Ga9Rh2Ba3 [Immm] | DFT (r2SCAN) | C_abs/V of a small sphere in water (400–700 nm): 18 μm²/μm³ | C_abs/V of a small sphere in water (700–1350 nm): 5.3 μm²/μm³
Au11Mn3 [C2/m] | DFT (r2SCAN) | DOS within ~0.4 eV of E_F: 0.271 states/eV per atom | spin polarisation in the vicinity of the Fermi level: -5.68 % | largest single-site spin moment (m_max): 4.088 μB
YI3, freestanding sheet, lattice fixed to that of NpI3 | DFT (PBEsol) | mean NN distance: 3.081 angstrom | thickness d from the bottommost to the topmost atom: 4.666 angstrom | average distance from the Y site to its 8 nearest neighbors: 3.162 angstrom
TcUCr2O8 [Cmmm] | r2SCAN+U | mean atoms-in-molecules (AIM) charge on Cr: 1.92 e | mean atoms-in-molecules (AIM) charge on U: 2.97 e | mean atoms-in-molecules (AIM) charge on Tc: 2.11 e | mean atoms-in-molecules (AIM) charge on O: -1.12 e